DFT results

Formula	Space group	Functional	Isochoric specific heat at 298 K [J/(g K)]
InV2O6	P-1	r2SCAN+U	0.529
CsRb2Bi	Fm-3m	r2SCAN+rVV10	0.193
Sr5SeS4	C2/m	r2SCAN+rVV10	0.367
K(NH3)2NH2	C222_1	r2SCAN+rVV10	1.66
BiMnO(PO4)	P-1	r2SCAN+U	0.382
Mn2ZrS4	P4_122	r²SCAN	0.486
scheelite-type scandium vanadate	-	r²SCAN	0.680
Ga2AlCrO6	R3	r2SCAN+U	0.558